Simulation summary

HSE06+SOC predicts that BaAu2P4 (space group Fddd) has an intrinsic Seebeck coefficient along the a axis at 600 K of 392 μV K⁻¹, an intrinsic Seebeck coefficient along the a axis at 900 K of 304 μV K⁻¹, an undoped b-axis Seebeck coefficient at 600 K of 168 μV K⁻¹, an undoped b-axis Seebeck coefficient at 900 K of 134 μV K⁻¹, a thermopower S (undoped, c direction, 600 K) of -835 μV K⁻¹ and a thermopower S (undoped, c direction, 900 K) of -615 μV K⁻¹.